Simulation summary

According to r2SCAN shifted to the HSE06 gap, Eu7Cl2F12 (No. 174) has a n_∞ of 1.72, an ion-clamped dielectric constant of 2.97, a n at 589 nm of 1.76, a double refraction at long wavelengths of 0.012, a birefringence (λ = 589 nm) of 0.015 and an Abbe value of 23.
At the r2SCAN+rVV10 shifted to the HSE06 gap level, barium strontium calcium sulfide (Ba2Sr3CaS6) (No. 12) shows a n_∞ of 2.10, an ion-clamped dielectric constant of 4.40, a n at 589 nm of 2.18, a double refraction at long wavelengths of 0.001, a birefringence (λ = 589 nm) of 0.002 and an Abbe value of 17.
At the r2SCAN+rVV10 shifted to the HSE06 gap level, ordered CdTe0.2S0.8 (No. 160) shows a n_∞ of 2.47, an ion-clamped dielectric constant of 6.10, a n at 589 nm of 2.63, a double refraction at long wavelengths of 0.041, a birefringence (λ = 589 nm) of 0.064 and an absorption threshold for vertical transitions at α = 1 μm⁻¹ of 0.64 eV.
At the r2SCAN+rVV10 shifted to the HSE06 gap level, PbCs2At2Cl2 (No. 139) shows a n_∞ of 2.00, an ion-clamped dielectric constant of 4.02, a n at 589 nm of 2.11, a double refraction at long wavelengths of 0.199, a birefringence (λ = 589 nm) of 0.264 and an Abbe value of 11.
According to r2SCAN+rVV10 shifted to the HSE06 gap, CsSbO3 (No. 148) has a n_∞ of 1.78, an ion-clamped dielectric constant of 3.18, a n at 589 nm of 1.81, a double refraction at long wavelengths of 0.017, a birefringence (λ = 589 nm) of 0.018 and an Abbe value of 40.
At the r2SCAN+rVV10 shifted to the HSE06 gap level, Bi4Sr12PN3 (No. 229) shows a n_∞ of 3.10, an ion-clamped dielectric constant of 9.60, a n at 589 nm of 3.56, an absorption threshold for vertical transitions at α = 1 μm⁻¹ of 0.83 eV, a calculated E_onset − E_g of 0.05 eV and an absorption threshold for vertical transitions at α = 10 μm⁻¹ of 1.85 eV.
At the r2SCAN shifted to the HSE06 gap level, Cs4KF5 (I4/m) shows a n_∞ of 1.50, an ion-clamped dielectric constant of 2.26, a n at 589 nm of 1.51, a double refraction at long wavelengths of 0.000, a birefringence (λ = 589 nm) of 0.000 and an Abbe value of 77.
According to r2SCAN+rVV10 shifted to the HSE06 gap, C6H4Cl2N2O (No. 15) has a n_∞ of 1.86, an ion-clamped dielectric constant of 3.44, a n at 589 nm of 1.92, a double refraction at long wavelengths of 0.491, a birefringence (λ = 589 nm) of 0.568 and an Abbe value of 18.
When MnAl(HPO4)2(OH)·6H2O (P-1) is measured, the refractive index is 1.529 (sinkankasite, at 589 nm, middle principal value). At the r2SCAN+U+rVV10 shifted to the HSE06 gap level, sinkankasite MnAl(HPO4)2(OH)·6H2O shows a n_∞ of 1.54, an ion-clamped dielectric constant of 2.36, a n at 589 nm of 1.55, a double refraction at long wavelengths of 0.020, a birefringence (λ = 589 nm) of 0.021 and an Abbe value of 85.
At the r2SCAN+rVV10 shifted to the HSE06 gap level, Rb3OCl (No. 62) shows a n_∞ of 1.70, an ion-clamped dielectric constant of 2.88, a n at 589 nm of 1.75, a double refraction at long wavelengths of 0.027, a birefringence (λ = 589 nm) of 0.037 and an Abbe value of 14.
According to r2SCAN+rVV10 shifted to the HSE06 gap, TlAgHg2Cl8 (P-1) has a n_∞ of 2.03, an ion-clamped dielectric constant of 4.11, a n at 589 nm of 2.14, a double refraction at long wavelengths of 0.171, a birefringence (λ = 589 nm) of 0.201 and an absorption threshold for vertical transitions at α = 1 μm⁻¹ of 2.48 eV.
At the r2SCAN+rVV10 shifted to the HSE06 gap level, Tl3YAc2S6 (C2/m) shows a n_∞ of 2.50, an ion-clamped dielectric constant of 6.27, a n at 589 nm of 2.68, a double refraction at long wavelengths of 0.025, a birefringence (λ = 589 nm) of 0.038 and an absorption threshold for vertical transitions at α = 1 μm⁻¹ of 3.22 eV.
According to r2SCAN+rVV10 shifted to the HSE06 gap, C14H16N2S4 (No. 15) has a n_∞ of 1.85, an ion-clamped dielectric constant of 3.43, a n at 589 nm of 1.90, a double refraction at long wavelengths of 0.150, a birefringence (λ = 589 nm) of 0.170 and an Abbe value of 26.
At the r2SCAN+rVV10 shifted to the HSE06 gap level, Cu3Cs5I2Cl6 (No. 63) shows a n_∞ of 1.80, an ion-clamped dielectric constant of 3.24, a n at 589 nm of 1.84, a double refraction at long wavelengths of 0.024, a birefringence (λ = 589 nm) of 0.031 and an Abbe value of 27.
At the r2SCAN shifted to the HSE06 gap level, the Ta-V-Co-Sn compound TaVCo2Sn2 (No. 6) shows a n_∞ of 4.63, an ion-clamped dielectric constant of 21.4, a n at 589 nm of 7.10, a double refraction at long wavelengths of 0.024, a birefringence (λ = 589 nm) of 0.359 and an absorption threshold for vertical transitions at α = 1 μm⁻¹ of 1.62 eV.
According to r2SCAN+rVV10 shifted to the HSE06 gap, C10H12ClCuNO4 (No. 2) has a n_∞ of 1.65, an ion-clamped dielectric constant of 2.72, a n at 589 nm of 1.67, a double refraction at long wavelengths of 0.135, a birefringence (λ = 589 nm) of 0.143 and an Abbe value of 45.
At the r2SCAN+rVV10 shifted to the HSE06 gap level, C4H10N8O6Sr (No. 2) shows a n_∞ of 1.76, an ion-clamped dielectric constant of 3.09, a n at 589 nm of 1.84, a double refraction at long wavelengths of 0.511, a birefringence (λ = 589 nm) of 0.663 and an absorption threshold for vertical transitions at α = 1 μm⁻¹ of 2.99 eV.
At the r2SCAN+rVV10 shifted to the HSE06 gap level, Tl2CaBr8 (C2/m) shows a n_∞ of 2.02, an ion-clamped dielectric constant of 4.06, a n at 589 nm of 2.17, a double refraction at long wavelengths of 0.142, a birefringence (λ = 589 nm) of 0.143 and an absorption threshold for vertical transitions at α = 1 μm⁻¹ of 2.40 eV.
At the r2SCAN+rVV10 shifted to the HSE06 gap level, C16H12BrNO (P-1) shows a n_∞ of 1.87, an ion-clamped dielectric constant of 3.49, a n at 589 nm of 1.94, a double refraction at long wavelengths of 0.274, a birefringence (λ = 589 nm) of 0.318 and an Abbe value of 16.
At the r2SCAN+rVV10 shifted to the HSE06 gap level, At2Cl (C2) shows a n_∞ of 2.65, an ion-clamped dielectric constant of 7.01, a n at 589 nm of 3.38, a double refraction at long wavelengths of 0.993, a birefringence (λ = 589 nm) of 1.657 and an absorption threshold for vertical transitions at α = 1 μm⁻¹ of 2.25 eV.
At the r2SCAN+rVV10 shifted to the HSE06 gap level, BePH (No. 12) shows a n_∞ of 2.47, an ion-clamped dielectric constant of 6.12, a n at 589 nm of 2.69, a double refraction at long wavelengths of 0.219, a birefringence (λ = 589 nm) of 0.373 and an absorption threshold for vertical transitions at α = 1 μm⁻¹ of 2.34 eV.
At the r2SCAN shifted to the HSE06 gap level, KAcN4H8 (No. 15) shows a n_∞ of 1.64, an ion-clamped dielectric constant of 2.67, a n at 589 nm of 1.66, a double refraction at long wavelengths of 0.039, a birefringence (λ = 589 nm) of 0.051 and an Abbe value of 31.
According to r2SCAN shifted to the HSE06 gap, silver vanadium oxide (Ag3VO4) (No. 218) has a n_∞ of 2.32, an ion-clamped dielectric constant of 5.37, a n at 589 nm of 2.50, an absorption threshold for vertical transitions at α = 1 μm⁻¹ of 2.50 eV, a calculated E_onset − E_g of 0.40 eV and an absorption threshold for vertical transitions at α = 10 μm⁻¹ of 2.95 eV.
According to r2SCAN+rVV10 shifted to the HSE06 gap, potassium thallium neptunium chloride (K2TlNpCl6) (No. 14) has a n_∞ of 1.70, an ion-clamped dielectric constant of 2.90, a n at 589 nm of 1.73, a double refraction at long wavelengths of 0.029, a birefringence (λ = 589 nm) of 0.033 and an Abbe value of 35.
According to r2SCAN shifted to the HSE06 gap, sodium barium copper sulfide (NaBa2Cu3S5) (No. 12) has a n_∞ of 2.35, an ion-clamped dielectric constant of 5.51, a n at 589 nm of 2.54, a double refraction at long wavelengths of 0.093, a birefringence (λ = 589 nm) of 0.126 and an absorption threshold for vertical transitions at α = 1 μm⁻¹ of 2.14 eV.
According to r2SCAN+rVV10 shifted to the HSE06 gap, potassium lithium lanthanum bromide (KLi2LaBr6) (No. 146) has a n_∞ of 1.77, an ion-clamped dielectric constant of 3.14, a n at 589 nm of 1.80, a double refraction at long wavelengths of 0.014, a birefringence (λ = 589 nm) of 0.015 and an Abbe value of 36.
At the r2SCAN shifted to the HSE06 gap level, lanthanum actinium copper oxide (LaAcCuO4) (No. 107) shows a n_∞ of 2.18, an ion-clamped dielectric constant of 4.75, a n at 589 nm of 2.27, a double refraction at long wavelengths of 0.221, a birefringence (λ = 589 nm) of 0.308 and an Abbe value of 15.
According to r2SCAN shifted to the HSE06 gap, HgAl2O4 (I-4) has a n_∞ of 1.80, an ion-clamped dielectric constant of 3.23, a n at 589 nm of 1.84, a double refraction at long wavelengths of 0.050, a birefringence (λ = 589 nm) of 0.053 and an Abbe value of 23.
At the r2SCAN+rVV10 shifted to the HSE06 gap level, ZnCs2P2Se6 (No. 2) shows a n_∞ of 2.29, an ion-clamped dielectric constant of 5.24, a n at 589 nm of 2.43, a double refraction at long wavelengths of 0.210, a birefringence (λ = 589 nm) of 0.247 and an Abbe value of 12.
According to r2SCAN+rVV10 shifted to the HSE06 gap, C22H20Mn2N4O12P2 (No. 2) has a n_∞ of 1.70, an ion-clamped dielectric constant of 2.89, a n at 589 nm of 1.74, a double refraction at long wavelengths of 0.322, a birefringence (λ = 589 nm) of 0.362 and an Abbe value of 25.
At the r2SCAN+rVV10 shifted to the HSE06 gap level, C14H10N2O9Zn (No. 15) shows a n_∞ of 1.73, an ion-clamped dielectric constant of 3.01, a n at 589 nm of 1.77, a double refraction at long wavelengths of 0.317, a birefringence (λ = 589 nm) of 0.352 and an Abbe value of 26.
At the r2SCAN shifted to the HSE06 gap level, calcium thorium zirconium nitride (Ca3ThZr2N6) (No. 12) shows a n_∞ of 2.70, an ion-clamped dielectric constant of 7.27, a n at 589 nm of 3.15, a double refraction at long wavelengths of 0.170, a birefringence (λ = 589 nm) of 0.277 and an absorption threshold for vertical transitions at α = 1 μm⁻¹ of 1.94 eV.